First-principles data

ScHfPt4Si2 in Amm2 was studied in PBEsol, where its cell volume equals 250.4 Å³, its number of atoms in the cell equals 16 and its volume per atom equals 15.65 Å³.
trigonal SrAlSiH in #156 was studied in r²SCAN, where its unit cell volume (Z = 1) equals 76.54 Å³ and its volume per atom equals 19.13 Å³.